Pt3Ni2Y (P6/mmm, no. 191); r2SCAN meta-GGA; hull distance: 65 meV/atom; E_coh: 5.72 eV per atom; D(EF): 0.83 per eV per atom; γ_bare: 11.76 mJ/(mol K²); volumetric mass density: 13.53 g cm⁻³; formation energy per atom including spin-orbit coupling: -0.639 eV per atom
UPr3O6Cl3 (P63/m, no. 176); r2SCAN meta-GGA; vibrational entropy at 50 K: 32 J/(mol K); vibrational entropy at 100 K: 108 J/(mol K); vibrational entropy at 200 K: 243 J/(mol K); vibrational entropy at 298 K: 346 J/(mol K); vibrational entropy at 600 K: 554 J/(mol K); vibrational entropy at 1000 K: 715 J/(mol K)
SrMnO4B (Pnma, no. 62); r2SCAN+U; constant-volume heat capacity at 50 K: 18.2 J/(mol K); constant-volume heat capacity at 100 K: 51.1 J/(mol K); constant-volume heat capacity at 200 K: 94.5 J/(mol K); constant-volume heat capacity at 298 K: 119.7 J/(mol K); constant-volume heat capacity at 600 K: 153.3 J/(mol K); constant-volume heat capacity at 1000 K: 165.9 J/(mol K)
Sn2In3Au4Sb (P3m1, no. 156); r2SCAN meta-GGA; hull distance: 48 meV/atom; E_coh: 3.17 eV per atom; D(EF): 0.35 per eV per atom; γ_bare: 8.3 mJ/(mol K²); volumetric mass density: 10.38 g cm⁻³; formation energy per atom including spin-orbit coupling: -0.183 eV per atom
Ba3SiO (Pm-3m); r2SCAN+rVV10; hull distance: 35 meV/atom; E_coh: 4.28 eV per atom; D(EF): 0.02 per eV per atom; γ_bare: 0.30 mJ/(mol K²); volumetric mass density: 4.98 g cm⁻³
Al6Mn2LuLa (Fm-3m, no. 225); PBEsol+DMFT; Sommerfeld coefficient γ: 10.68 mJ/(mol K²)
GaNi2Mg (P4/mmm, no. 123), using the MgPd2Ga cell parameters; PBEsol+DMFT; Sommerfeld coefficient γ: 9.588 mJ/(mol K²)
GaZnMgY (F-43m, no. 216); r2SCAN meta-GGA; hull distance: 93 meV/atom; E_coh: 2.95 eV per atom; D(EF): 0.24 per eV per atom; γ_bare: 2.28 mJ/(mol K²); volumetric mass density: 5.17 g cm⁻³
Ta2WTi (F-43m); PET-OMAD-S (machine-learned potential); min. optical phonon freq. at Γ (imag. as negative): 88.72 cm-1; coefficient of linear expansion at 300 K averaged over the three principal axes: 8.111 ×10⁻⁶ K⁻¹; Grüneisen parameter at 300 K: 1.809; CP(T = 300 K): 97.16 J/(mol K); third-law entropy at 298.15 K: 157.12 J/(mol K)
BaAuGa2Ge (I4mm); r2SCAN meta-GGA; hull distance: 0.0 meV/atom; E_coh: 3.59 eV per atom; D(EF): 0.33 per eV per atom; γ_bare: 3.95 mJ/(mol K²); volumetric mass density: 8.00 g cm⁻³; formation energy per atom including spin-orbit coupling: -0.594 eV per atom
CoZr6As2 (P-62m, no. 189); r2SCAN meta-GGA; hull distance: 11 meV/atom; E_coh: 5.74 eV per atom; D(EF): 0.78 per eV per atom; γ_bare: 16.47 mJ/(mol K²); volumetric mass density: 7.21 g cm⁻³
TiP2S8 (P-4n2, no. 118); r2SCAN+rVV10; constant-volume heat capacity at 50 K: 52 J/(mol K); constant-volume heat capacity at 100 K: 120 J/(mol K); constant-volume heat capacity at 200 K: 197 J/(mol K); constant-volume heat capacity at 298 K: 230 J/(mol K); constant-volume heat capacity at 600 K: 261 J/(mol K); constant-volume heat capacity at 1000 K: 270 J/(mol K)
D019 Fe3Ge, -3.6% biaxial (0001) strain at constant perpendicular cell length; PBEsol+DMFT; Sommerfeld coefficient γ: 71.16 mJ/(mol K²)
Al5Ni2Co2Rh (P4/mmm, no. 123); PBEsol+DMFT; Sommerfeld coefficient γ: 13.88 mJ/(mol K²)
RuCoMo2 (I4/mmm, no. 139); r2SCAN meta-GGA; hull distance: 140 meV/atom; E_coh: 5.45 eV per atom; D(EF): 0.83 per eV per atom; γ_bare: 7.80 mJ/(mol K²); volumetric mass density: 10.62 g cm⁻³
Zr3ScN (Pm-3m, no. 221); PET-OMAD-S (machine-learned potential); min. optical phonon freq. at Γ (imag. as negative): 164.1 cm-1; coefficient of linear expansion at 300 K averaged over the three principal axes: 6.918 ×10⁻⁶ K⁻¹; Grüneisen parameter at 300 K: 1.269; CP(T = 300 K): 111.90 J/(mol K); third-law entropy at 298.15 K: 146.10 J/(mol K)